Simulation summary

compound; symmetry; functional; result
MnIn2F8; C2/m; r²SCAN+U; stiffness coefficient c46 8.4 GPa
monoclinic Y4RuBi; C2/c; DFT (r2SCAN); "stiffness coefficient c11 84.8 GPa; stiffness coefficient c12 23.6 GPa; stiffness coefficient c13 30.5 GPa; stiffness coefficient c22 85.2 GPa; stiffness coefficient c23 32.6 GPa; stiffness coefficient c33 93.3 GPa"
rhombohedral ordered In0.5Al0.5F3; R-3; DFT (r2SCAN); "stiffness coefficient c11 69.9 GPa; stiffness coefficient c12 -21.0 GPa; stiffness coefficient c13 28.4 GPa; stiffness coefficient c33 109 GPa; stiffness coefficient c44 61.5 GPa; stiffness coefficient c14 -28.4 GPa"
monoclinic C10H28ClN5O11S; C2; r²SCAN+rVV10; "stiffness coefficient c11 30.8 GPa; stiffness coefficient c12 9.1 GPa; stiffness coefficient c13 22.4 GPa; stiffness coefficient c22 30.4 GPa; stiffness coefficient c23 18.5 GPa; stiffness coefficient c33 45.8 GPa"